Simulation summary

| Compound | Symmetry | Method | Result |
|---|---|---|---|
| In$_{5}$As$_{3}$S$_{3}$ | Cm, No. 8 | r2SCAN meta-GGA | volume of the unit cell (Z = 2) 618.2 Å³ |
| BiMnO$_{4}$ | I4$_{1}$/a, No. 88 | r²SCAN+U | volume of the unit cell (Z = 4) 300.7 Å³; volume per atom 12.53 Å³ |
| TlZn$_{3}$GaO$_{6}$ | R3m, No. 160 | r2SCAN meta-GGA | volume of the unit cell (hexagonal axes) 400.0 Å³; number of formula units Z 3; volume per atom 12.12 Å³ |
| Na3YF6 | P-1 | r2SCAN meta-GGA | volume of the unit cell 255.8 Å³; number of atoms in the cell 20 |